Crystal & Space group & Case & Theory & Remark & Result & experimental value \\
\hline
rhombohedral Mg4CuAg2 intermetallic & R-3m & - & DFT-r2SCAN & - & ε2^inter(3 eV) 5.4; ε2^inter(5 eV) 1.9 & - \\
amorphous Zn52Si30W18 oxide & - & - & r2SCAN+rVV10 & a learned potential made the glass & mass per unit volume 4.760 g/cm3; Young's modulus of elasticity 63.0 GPa; mean cationic coordination number ⟨CN⟩ 4.32; bond length averaged over all bonds 1.850 Å; energy of formation -2.22 eV atom⁻¹ & - \\
Mo3S2Se4 & - & sheet & HISS & doubtful & ionization potential 5.85 eV & - \\
monoclinic hafnium zirconium arsenide (Hf3Zr2As2) & C2/m & - & DFT-r2SCAN & - & R(450 nm) 47 %; R(550 nm) 50 %; R(633 nm) 53 %; R(650 nm) 53 % & - \\
tetragonal PdAuZn intermetallic & I4mm & - & DFT-r2SCAN & - & ε2^inter(0.5 eV) 86; ε2^inter(0.75 eV) 49; ε2^inter(1 eV) 31; ε2^inter(1.25 eV) 20; ε2^inter(1.5 eV) 13; ε2^inter(2 eV) 8.1 & - \\
amorphous SiO2-GeO2-Al2O3 (molar ratio 75.3:17.2:7.5) & - & - & DFT-r2SCAN & a learned potential made the glass & static relative permittivity εr 4.370 & - \\
MgAu2F12 & C2/c & - & DFT-r2SCAN & - & ratio of bulk modulus to shear modulus 1.70; longitudinal speed of sound 3.06 km s⁻¹; shear sound velocity 1.75 km s⁻¹; average acoustic velocity 1.95 km s⁻¹; θ_Debye 247 K; glass limit of κ_lat 0.66 W/(m·K) & - \\
CsK2InCl4 & P2/m & - & HSE06+BSE & - & ground-state direct-exciton binding energy 1.069 eV; photon energy of the first optically allowed exciton resonance 3.373 eV; RI at 589 nm (incl. excitons) 1.979 & - \\
Zn4Be6Ge3Si7N20 & Pm & - & derived from a search for surface states (r2SCAN) & - & surface-to-bulk band gap ratio (semilocal DFT) 96 % & - \\
orthorhombic calcium tin fluoride (Ca3SnF2) & Cmcm & - & DFT-HSE06 & - & computed Eg (direct) 1.461 eV & - \\
monoclinic sodium iron sulfide (Na3FeS3) & P2_1/c & - & DFT-HSE06 & - & computed smallest direct gap 2.85 eV & - \\
tetragonal iron cobalt aluminum silicide (Fe2Co4AlSi) & P4/nmm & at the lattice parameters of Fe2Co4AlGa & DFT-PBEsol & - & magnetic moment per atom 1.32 μB per atom & Co2FeAl0.5Si0.5 (alloy, Heusler, Fm-3m): saturation moment per atom 1.38 μB (epitaxial film, SQUID magnetometry) \\
filled skutterudite PrRu4P12 & - & - & DFT-r2SCAN & - & E_form -0.74 eV atom⁻¹ & - \\
orthorhombic Ba4AsPO & Cmcm & - & r2SCAN with spin–orbit coupling & The undoped crystal's own electrons and holes change the coefficient by 10 μV/K or more up to 10¹⁸ per cm³ at 900 K, and the second set's often at heavier doping and lower temperature too. Those values hang on the gap, and on giving electrons and holes the same relaxation time. r2SCAN usually makes a gap too narrow. HSE06 gives these bands a gap of 1.19 eV & S_undoped(600 K) -354 μV/K; S_undoped(900 K) -305 μV/K & - \\
orthorhombic Y3Ag3In8 intermetallic & Immm & - & DFT-r2SCAN & - & average volume per atom 23.4 Å^3/atom & - \\
rhombohedral MgB9N & R-3m & N-site C (CN) & r2SCAN with HSE06 band edges & - & (+/0) charge transition level above the VBM 0.32 eV; (+/0) charge transition level below the CBM 2.05 eV; (0/-) charge transition level above the VBM 1.64 eV; (0/-) charge transition level below the CBM 0.73 eV & - \\
cubic IrPS & P2_13 & +1.2% uniaxial deformation along [001] & SevenNet-0 (machine-learned potential) & - & lowest optical phonon frequency at Γ (imaginary shown as negative) 72.13 1/cm & - \\
Pd2RhSb & P4/mmm & - & DFT-r2SCAN & - & density of states at the Fermi level with spin-orbit coupling 0.31 per eV per atom & - \\
cubic HfRuIrGa intermetallic & F-43m & calculated at 300 K & DFT-r2SCAN & - & κL 14 W/(m·K); monoisotopic lattice thermal conductivity 15 W/(m·K); lattice contribution to the thermal conductivity with 100 nm grains 9.8 W/(m·K); phonon thermal diffusivity Dph 5.5 mm²/s; CV 2.57 MJ/(m³ K); heat-capacity-weighted anharmonic linewidth-to-frequency ratio in percent 0.38 & - \\
tetragonal HfIn intermetallic & P4/mmm & - & DFT-r2SCAN & - & G 60.1 GPa; Young's modulus of elasticity 152 GPa; Poisson coefficient 0.26; crystal density 11.4 g/cm3; K 107 GPa; universal anisotropy 0.56 & - \\
hexagonal SrNiO3 & P6_3/mmc & +0.8% (11-20) biaxial strain & AM05 & - & E(ε) − E(0) 0.990 meV per atom; average in-plane stress (tensile positive) 1.814 GPa & - \\
CuIn4SnS8 & R3m & - & DFT-r2SCAN & - & density of states at the Fermi level with spin-orbit coupling 0.18 per eV per atom & - \\
rhombohedral indium hafnium telluride (InHfTe2) & R3m & - & r2SCAN+rVV10 & - & Te 5p orbital occupancy per atom 4.3; tellurium 5p band centre (filled states only, Fermi level at zero) -3.61 eV & - \\
tetragonal calcium vanadium phosphide (CaV2P2) & I4/mmm & - & DFT-r2SCAN & the magnetic order is undecided & maximum local magnetic moment 0.32 Bohr magnetons; saturation magnetisation μ_0M_s 0.00 T; magnitude of the spin polarisation of the Fermi-level density of states 0.00 %; min(E_non-FM) − EFM -3.6 meV per magnetic atom & - \\
orthorhombic magnesium zinc manganese oxide (Mg14ZnMnO16) & Pmmm & - & r2SCAN+U & without LO-TO splitting & maximum zone-center phonon frequency (no LO-TO splitting) 628 1/cm & - \\
rhombohedral calcium chromium hafnium oxide (CaCr2HfO6) & R3 & - & r2SCAN+U & - & elastic constant C15 5.4 GPa & - \\
Au3Cu5 & Cmmm & -1.2% biaxial strain in the (001) plane & DFT-PBEsol & - & D(E) averaged from about 0.2 eV below to about 0.2 eV above EF 0.308 states/eV per atom; E(ε) − E(0) 1.887 meV per atom; average in-plane stress (tensile positive) -1.843 GPa & - \\
rhombohedral Cu6In intermetallic & R-3 & - & DFT-r2SCAN & - & In NQCC (absolute value) 42.7 MHz; max. NQR freq. (In) 7.12 MHz & - \\
tetragonal Pd7In intermetallic & I4/mmm & - & DFT-HSE06 & - & E_form -0.33 eV atom⁻¹ & - \\
cubic LaIn3 intermetallic & Pm-3m & - & r2SCAN0 & - & E_form -0.67 eV atom⁻¹ & formation enthalpy -209 kJ/mol (AuCu3 type, 298 K, calorimetry) \\
InAlTe3 & Cc & - & r2SCAN+rVV10 & - & specific heat at constant volume at 298 K 0.226 kJ/(kg K) & - \\
monoclinic Ca2Ge2As3P & C2 & - & r2SCANh & - & E_form -0.62 eV atom⁻¹ & - \\